* ε-InSe: r²SCAN+rVV10 In 5s orbital occupancy per atom 1.1, In 5s-band center vs. VBM (occupied states) -5.68 eV, In 5p orbital occupancy per atom 1.7, Se 4p orbital occupancy per atom 4.5, Se 4p-band center vs. VBM (occupied states) -2.85 eV
* Tb/c-BN(110) contact: r²SCAN with HSE06 band edges (remark: this method failed its lab check; 4f levels left out) n-SBH 2.87 eV, p-SBH 2.91 eV
* Pb(111) deposited on KYS2(0001), coincidence cell 2: r²SCAN+rVV10 (remark: this method failed a lab check: work of separation) interfacial work of separation 0.180 J/m²
* corundum Al2O3, C diffusing interstitially, 2- charge state: HSE06 hybrid DFT (remark: this method missed its lab check) activation energy for 3D migration 2.08 eV